Computed values

| crystal | symmetry | functional | result |
|---|---|---|---|
| Am6CdSi2S14 | No. 143 | DFT-r2SCAN | net spin moment 1.57 μB/atom |
| Ag2BaSb2 | No. 129 | r²SCAN+rVV10 | Ba 5p orbital occupancy per atom 6.0; DOS-weighted average of E − EF over occupied Ba 5p states -13.74 eV; Ag 4d orbital occupancy per atom 9.8; DOS-weighted average of E − EF over occupied Ag 4d states -4.91 eV; Sb 5s orbital occupancy per atom 1.8; DOS-weighted average of E − EF over occupied Sb 5s states -9.26 eV |